Calculated properties

r2SCAN+U+rVV10 gives trigonal VLiCs$_2$Cl$_6$ in P$\bar{3}$m1 an energy above the hull (EAH) of 0.0 meV/atom and a ρ$_{calc}$ of 3.37 g/cm^3.

r2SCAN+rVV10 gives triclinic C$_{26}$H$_{30}$N$_2$NiO$_4$P$_2$S$_4$ in P$\bar{1}$ an energy above the hull (EAH) of 207 meV/atom, a cohesive energy of 4.76 eV per atom and a ρ$_{calc}$ of 1.60 g/cm^3.

r2SCAN meta-GGA predicts that orthorhombic Li$_2$H$_2$Te in Immm has an energy above the hull (EAH) of 74 meV/atom, a cohesive energy of 2.66 eV per atom, a ρ$_{calc}$ of 3.13 g/cm^3 and a DFT+SOC formation energy of -0.639 eV per atom.